compound & space group & functional & phonon energy ħω below which 50% of the resistivity ρ(77 K) arises [meV] \\
\hline
Y2Ir2Cu & Immm & PBEsol + SOC & 11 \\